Calculated properties

- orthorhombic UScPo3 (space group No. 63): HSE06 calculated gap of one spin 0.28 eV
- La5Ti5O17 (space group Pnnm): HSE06 calculated gap of one spin 4.37 eV
- triclinic Eu3NpO7 (space group No. 2): HSE06 calculated gap of one spin 4.04 eV
- K2Cu2VTe4 (space group C222): HSE06 calculated gap of one spin 1.86 eV
- monoclinic Ca6As2N (space group No. 14): HSE06 calculated gap of one spin 0.61 eV
- KNa4Cu3F12 (space group Im-3): HSE06 calculated gap of one spin 5.74 eV
- rhombohedral Na3RhPu3S8 (space group No. 166): HSE06 calculated gap of one spin 2.63 eV
- rhombohedral RbK2(CO3)2 (space group No. 166): HSE06 calculated gap of one spin 6.02 eV
- Na2Mn2USe6 (space group C2/m): HSE06 calculated gap of one spin 2.94 eV
- monoclinic Sr2ZnNbO6 (space group No. 14): HSE06 calculated gap of one spin 5.48 eV
- rhombohedral MnAlCr2Se6 (space group No. 146): HSE06 calculated gap of one spin 2.14 eV
- rhombohedral Cu3RuO6 (space group No. 148): HSE06 calculated gap of one spin 2.55 eV
- Cs3Na2CuF9 (space group P-3m1): HSE06 calculated gap of one spin 9.10 eV
- hexagonal BaZn3F9 (space group No. 191): HSE06 calculated gap of one spin 6.29 eV
- Cu4MgGa2Al2O4(AsO4)4 (space group P1): HSE06 calculated gap of one spin 2.71 eV
- rhombohedral Cs2Mn3CrF12 (space group No. 166): HSE06 calculated gap of one spin 9.02 eV
- tetragonal Ca2CuN2 (space group No. 139): HSE06 calculated gap of one spin 2.46 eV
- monoclinic Ag4MgF7 (space group No. 12): HSE06 calculated gap of one spin 2.98 eV
- CaPd3Rh4O12 (space group Im-3): HSE06 calculated gap of one spin 2.14 eV
- triclinic La4MgMn3O12 (space group No. 2): HSE06 calculated gap of one spin 4.82 eV
- tetragonal FrW2O6 (space group No. 141): HSE06 calculated gap of one spin 4.25 eV
- rhombohedral Cs2NpV3F12 (space group No. 166): HSE06 calculated gap of one spin 9.06 eV
- trigonal Rb2CmBr6 (space group No. 164): HSE06 calculated gap of one spin 5.30 eV